First-principles data

PET-MAD-S 1.6+D3(BJ) (machine-learned potential) run on CIN (space group P4/nmm, no. 129) finished: elastic stiffness constant C11 = 6.06 GPa, elastic stiffness constant C12 = 8.60 GPa, elastic stiffness constant C13 = 5.07 GPa, elastic stiffness constant C33 = 86.18 GPa, elastic stiffness constant C44 = 5.08 GPa